Calculated properties

KCrCl2F in P4/mmm
functional: r2SCAN+U
interband absorption onset energy: 1.73 eV
solar absorptance α$_{s}$ (opaque): 90 %
visible light transmittance of a 10 nm film: 81 %
spectral width of the hyperbolic regime: 0.00 eV
mean imaginary dielectric constant ε₂ due to interband transitions at wavelengths of 800 to 2500 nm: 0.09

SrMgAu$_{4}$Zn$_{2}$ in R-3m, no. 166
functional: r2SCAN
avg. Bader charge (Sr): 1.44 e
avg. Bader charge (Mg): 1.63 e
avg. Bader charge (Au): -1.00 e
avg. Bader charge (Zn): 0.46 e

SnSbBS$_{4}$ in P2$_{1}$, no. 4
functional: r2SCAN+rVV10
stiffness matrix element C$_{11}$: 34.0 GPa
stiffness matrix element C$_{12}$: 2.0 GPa
stiffness matrix element C$_{13}$: 9.8 GPa
stiffness matrix element C$_{22}$: 113 GPa
stiffness matrix element C$_{23}$: 0.7 GPa
stiffness matrix element C$_{33}$: 35.1 GPa

NiVO4 in P2/c, -0.75% uniaxial strain along [010]
functional: r2SCAN
net magnetic moment μ: 0.17 μ_B/atom

Pt$_{5}$CuZn$_{4}$ in P4/mmm, no. 123
functional: r2SCAN
CIE 1976 lightness: 80
colour parameter a*: 1
CIELAB yellow-blue coordinate b*: 3
CIELAB chroma: 3

SnTe2 in P-3m1
functional: rVV10
lowest zone-center optical phonon frequency (negative if imaginary): 91.74 1/cm

CdSe(0001)–MoSi$_{2}$ interface
functional: r2SCAN with HSE06 band edges
remark: this method failed a lab check: a barrier's change between two contacts on one III–V crystal; this method failed a lab check: a barrier's change between two nitrides or other such compounds on Si or Ge
electron injection barrier: -0.186 eV
hole injection barrier: 1.60 eV

Zr$_{25}$Pd$_{27}$Sn$_{26}$ in R3, no. 146
functional: r2SCAN
cell volume per atom: 21.4 Å^3/atom